{"compound": "Cs₂O₄PaRb", "space_group": "P2/m", "method": "HSE", "calculated band gap [eV]": 3.51}
{"compound": "F₇Li₄Tl", "space_group": "F-43m", "system": "T = 300 K", "method": "r²SCAN", "frequency below which heat is carried (50%) [cm-1]": 55, "frequency below which heat is carried (90%) [cm-1]": 237}
{"compound": "Sc on O-terminated diamond(001)", "method": "r²SCAN with HSE06 band edges", "remark": "this method failed its lab check", "electron barrier [eV]": 2.90, "hole barrier [eV]": 2.40}
{"compound": "CuSn₆Ti₁₀", "space_group": "P-31m", "method": "r²SCAN", "nearest neighbours (Ti–Cu) [Å]": 2.55, "nearest neighbours (Ti–Sn) [Å]": 2.77, "nearest neighbours (Ti–Ti) [Å]": 2.77}
{"compound": "B₂MoV", "space_group": "Amm2", "method": "r²SCAN", "spread of the superconducting gap over the Fermi surface in r2SCAN, with any correction for spin-orbit coupling [%]": 42, "London penetration depth without defects [nm]": 42, "coherence length without defects in r2SCAN, with any correction for spin-orbit coupling [nm]": 388, "product of λ and the phonons' mean square energy in r2SCAN, with any correction for spin-orbit coupling [meV²]": 875, "logarithmic mean energy of the phonons that couple in r2SCAN, with any correction for spin-orbit coupling [meV]": 36.3}
{"compound": "M-type hexaferrite Fe₁₂O₁₉Pb", "expt.": "band gap 2.3 eV (n-type electrode)", "method": "BLYP", "calculated band gap [eV]": 0.00}
{"compound": "CuFeMg₂O₃Se", "space_group": "P4/nmm", "method": "PET-OMat-S (machine-learned potential)", "lowest optical phonon at the zone centre (negative if imaginary) [cm⁻¹]": -242.0}
{"compound": "pyrite-type OsTe₂", "method": "HSE", "calculated band gap [eV]": 0.48}